Crystal  Symmetry  Theory  Vibrational entropy (50 K) [J/(mol K)]  Vibrational entropy (100 K) [J/(mol K)]  Vibrational entropy (200 K) [J/(mol K)]  Vibrational entropy (298 K) [J/(mol K)]  Vibrational entropy (600 K) [J/(mol K)]  Vibrational entropy (1000 K) [J/(mol K)]  measured
PdPtF6  P21/c  r2SCAN meta-GGA  20.0  60.0  137.6  197.6  323.2  421.6  -
Fe2GeS4 (iron germanium sulfide)  Pnma, orthorhombic  r2SCAN meta-GGA  16.1  60.2  142.8  203.0  318.5  406.0  -
rhombohedral boron carbide (B4C)  -  r2SCAN meta-GGA  0.0  1.5  10.0  25.5  77.5  131.0  standard entropy = 6.47 cal/(mol K) (298 K)
RbLaSeS  R3m, rhombohedral  r2SCAN+rVV10  24.0  65.6  124.4  162.4  230.8  281.6  -
FeGaSbO6  C2/c  r2SCAN+U  9.0  35.1  99.9  160.2  293.4  403.2  -
Ag2GaAlTe4  I-4  r2SCAN+rVV10  71.2  154.4  269.6  344.0  480.0  581.6  -
ε-bismuth(III) oxide (Bi2O3)  Pccn, orthorhombic  r2SCAN meta-GGA  23.5  55.0  105.5  144.5  223.0  284.5  Bi2O3 (monoclinic, P21/c): standard entropy = 151 J/(mol K)
La3FeO7  Cmcm  r2SCAN+U  26  77  179  263  437  573  -
Sr2ZnPtO6  R-3, rhombohedral  r2SCAN meta-GGA  23  76  176  253  410  533  -
Rb3AsSe4  Pnma  r2SCAN+rVV10  81.6  175.2  296.0  371.2  508.0  609.6  -
Ba2MgSi2O7 (barium magnesium disilicate)  C2/c, monoclinic  r2SCAN meta-GGA  20  70  163  239  408  551  -
Ag2MgSiTe4  I-42m, tetragonal  r2SCAN+rVV10  74.4  155.2  268.0  341.6  477.6  578.4  -
Ba3Lu4O9  R32  r2SCAN meta-GGA  58  158  330  458  712  910  -
Ba2HfS4  I4/mmm, tetragonal  r2SCAN+rVV10  42.0  107.1  203.0  266.0  383.6  471.8  -
Ag2CdSnTe4  I-42m, tetragonal  r2SCAN+rVV10  92.0  187.2  310.4  387.2  524.8  626.4  -
SrNi2(PO4)2  P-1, triclinic  r2SCAN+U  14  56  148  226  406  558  -
CrUSe3  Pnma, orthorhombic  r2SCAN meta-GGA  27.5  76.5  148.5  195.5  281.0  344.0  -
Li2ZnBr4  Pnma  r2SCAN meta-GGA  48.3  118.3  218.4  283.5  403.2  491.4  -
BiMgMnO6  P-1, triclinic  r2SCAN meta-GGA  11.7  39.6  106.2  166.5  301.5  411.3  -
FeGaRuO6  P-31c, trigonal  r2SCAN+U  6.3  31.5  96.3  156.6  290.7  399.6  -
AgPdF6  P-1, triclinic  r2SCAN meta-GGA  22.4  64.8  143.2  204.8  330.4  429.6  -
Zn3Ti2O7  Cmc21, orthorhombic  r2SCAN meta-GGA  16  60  158  242  425  571  -
Zn3In2F8  C2/m, monoclinic  r2SCAN+rVV10  57  142  290  399  612  775  -
Mg2CoCr3S8  R-3m, rhombohedral  r2SCAN meta-GGA  14  70  209  321  547  721  -